DFT results

[DFT-r2SCAN] Cs2ZrBr5I [I4mm]: conventional cell volume = 696.5 Å³, number of atoms in the cell = 18
[DFT-r2SCAN] Y3HgN [Pm-3m, no. 221]: cell volume = 109.8 Å³, number of atoms in the cell = 5
[r²SCAN+rVV10] Cs2RbMgCl5 [Immm, no. 71]: unit cell volume = 580.5 Å³, number of formula units Z = 2
[DFT-r2SCAN] BaZnGe [P63/mmc]: cell volume = 165.8 Å³, number of formula units Z = 2